Q: What does r2SCAN+rVV10 give for Cs3NdAc2Te6 (space group C2/m, No. 12)?
A: The unit-cell volume (24 atoms) is 1058 Å³.

Q: What does EAM (force field) give for CuTa (space group Cmcm, No. 63) (remark: doubtful: it relaxed to a cell whose proportions differ from the given one's by over 8%)?
A: The unit-cell volume is 114.4 Å³, the number of formula units Z is 4 and the volume per atom is 14.29 Å³.

Task: estimate the r2SCAN+rVV10 result for Cs2HfCl8 (space group C2/m, No. 12).
Answer: unit-cell volume 716.3 Å³ and number of atoms in the cell 22

Q: What does r2SCAN+rVV10 give for PaHTeS (space group R3m, No. 160)?
A: The unit-cell volume (hexagonal axes, 12 atoms) is 268.0 Å³.

Q: What does r2SCAN+rVV10 give for CdAl3Sb5 (space group P-4, No. 81)?
A: The unit-cell volume is 1148 Å³ and the number of atoms in the cell is 36.

Task: estimate the PBE+D3(BJ) result for WSeTe (space group R3m, No. 160).
Answer: unit-cell volume (hexagonal axes, Z = 3) 197.6 Å³

Task: estimate the r²SCAN result for HfPt4 (space group P4/mmm, No. 123).
Answer: unit-cell volume (Z = 4) 318.0 Å³ and volume per atom 15.90 Å³

Task: estimate the GGA-PBEsol result for CoNiSi4 (space group R-3m, No. 166).
Answer: unit-cell volume (hexagonal axes, 18 atoms) 227.7 Å³

Task: estimate the LDA result for ordered Ge0.1Si0.9 (space group I-4m2, No. 119).
Answer: unit-cell volume 395.3 Å³, number of atoms in the cell 20 and volume per atom 19.76 Å³

Task: estimate the r²SCAN result for Bi2CuO4 (copper bismuth oxide) (space group C2/c, No. 15).
Answer: unit-cell volume 432.6 Å³, number of atoms in the cell 28 and volume per atom 15.45 Å³

Task: estimate the r²SCAN result for KBa2GdO4 (space group I-42m, No. 121).
Answer: unit-cell volume 298.9 Å³, number of formula units Z 2 and volume per atom 18.68 Å³

Task: estimate the WC result for Li4CuAsF3 (space group P6/mmm, No. 191).
Answer: unit-cell volume (9 atoms) 111.5 Å³